{"compound": "Sc3SiN2", "space_group": "P63/mmc", "method": "G0W0@r2SCAN", "hot-electron lifetime at 2 eV (G0W0) [fs]": 6.5, "inelastic mean free path (IMFP) of 2 eV electrons from G₀W₀ [nm]": 2.0, "inelastic mean free path (IMFP) of 5 eV electrons from G₀W₀ [nm]": 0.4, "inelastic lifetime τ of 2 eV holes in the G0W0 approximation [fs]": 13.9, "inelastic scattering length of holes at 2 eV in the G0W0 approximation [nm]": 3.4}
{"compound": "NaCu2Ga8", "space_group": "I4/mmm", "system": "start: r²SCAN", "method": "G0W0@r2SCAN", "hot-electron lifetime at 2 eV (G0W0) [fs]": 12.3, "inelastic mean free path (IMFP) of 2 eV electrons from G₀W₀ [nm]": 10.9, "inelastic lifetime τ of 2 eV holes in the G0W0 approximation [fs]": 10.9, "inelastic scattering length of holes at 2 eV in the G0W0 approximation [nm]": 7.9, "inelastic mean free path (IMFP) of 5 eV electrons from G₀W₀ [nm]": 3.1}
{"compound": "CaAl2Si2", "space_group": "P-3m1", "method": "G0W0@r2SCAN", "hot-electron lifetime at 2 eV (G0W0) [fs]": 13.1, "inelastic mean free path (IMFP) of 2 eV electrons from G₀W₀ [nm]": 8.3, "inelastic mean free path (IMFP) of 5 eV electrons from G₀W₀ [nm]": 2.03, "inelastic lifetime τ of 2 eV holes in the G0W0 approximation [fs]": 8.7, "inelastic scattering length of holes at 2 eV in the G0W0 approximation [nm]": 5.0}
{"compound": "PdAu3", "space_group": "I4/mmm", "method": "G0W0@r2SCAN", "hot-electron lifetime at 2 eV (G0W0) [fs]": 13.1, "inelastic mean free path (IMFP) of 2 eV electrons from G₀W₀ [nm]": 18.8, "inelastic mean free path (IMFP) of 5 eV electrons from G₀W₀ [nm]": 3.5, "inelastic lifetime τ of 2 eV holes in the G0W0 approximation [fs]": 5.6, "inelastic scattering length of holes at 2 eV in the G0W0 approximation [nm]": 1.5}
{"compound": "LiNb2B6", "space_group": "P6/mmm", "method": "G0W0@r2SCAN", "hot-electron lifetime at 2 eV (G0W0) [fs]": 11.4, "inelastic mean free path (IMFP) of 2 eV electrons from G₀W₀ [nm]": 5.6, "inelastic mean free path (IMFP) of 5 eV electrons from G₀W₀ [nm]": 1.3, "inelastic lifetime τ of 2 eV holes in the G0W0 approximation [fs]": 12.9, "inelastic scattering length of holes at 2 eV in the G0W0 approximation [nm]": 6.7}
{"compound": "V2GeC MAX phase", "method": "G0W0@r2SCAN", "hot-electron lifetime at 2 eV (G0W0) [fs]": 3.0, "inelastic mean free path (IMFP) of 2 eV electrons from G₀W₀ [nm]": 0.8, "inelastic mean free path (IMFP) of 5 eV electrons from G₀W₀ [nm]": 0.5, "inelastic lifetime τ of 2 eV holes in the G0W0 approximation [fs]": 5.0, "inelastic scattering length of holes at 2 eV in the G0W0 approximation [nm]": 2.2}